Computed values

With r²SCAN+SOC, we obtain for hexagonal In4AuPdLa12 (P-62m, no. 189) a unit cell volume of 575.9 Å³ and a number of atoms in the cell of 18.
With r²SCAN+rVV10, we obtain for cubic CeCs2I6 (Fm-3m, no. 225) a unit cell volume (Z = 4) of 1650 Å³.
Calculations on PrCo2P2 (I4/mmm) with DFT (r2SCAN) yield a unit cell volume of 154.2 Å³ and a number of formula units Z of 2.
With r²SCAN+U+rVV10, we obtain for monoclinic CrSbF10 (P21/c, no. 14) a volume of the conventional unit cell of 618.7 Å³, a number of formula units Z of 4 and a volume per atom of 12.89 Å³.
Calculations on rhombohedral GaAlIn2Cd2O8 (R3m, no. 160) with MACE-MPA-0 (machine-learned potential) yield a unit cell volume (hexagonal axes) of 546.1 Å³ and a number of formula units Z of 3.
With PET-OMat-S (machine-learned potential), we obtain for tetragonal AuNi6Rh (P4/mmm, no. 123) a conventional cell volume of 97.37 Å³, a number of formula units Z of 1 and a volume per atom of 12.17 Å³.
With DFT (PBEsol), we obtain for monoclinic Cu5In3O4 (Cm, no. 8) a unit cell volume of 372.9 Å³ and a number of formula units Z of 2.
Calculations on rhombohedral In2AgI3 (R-3, no. 148) with r²SCAN+rVV10 yield a unit cell volume (hexagonal axes, Z = 9) of 1823 Å³.
Calculations on monoclinic BiTb2K3Te6 (C2/m, no. 12) with r²SCAN+rVV10 yield a unit-cell volume (Z = 2) of 853.0 Å³.
Calculations on rhombohedral ordered PbSi0.25Ge0.75 (R3m, no. 160) with DFT (PBEsol) yield a cell volume V (hexagonal axes, 24 atoms) of 706.7 Å³ and a volume per atom of 29.45 Å³.
With PET-OMat-S (machine-learned potential), we obtain for Ba3WO6 (R-3) a volume of the conventional unit cell (hexagonal axes, 60 atoms) of 1156 Å³.
Calculations on LiTaIrAl (F-43m) with DFT (r2SCAN) yield a cell volume (16 atoms) of 230.1 Å³.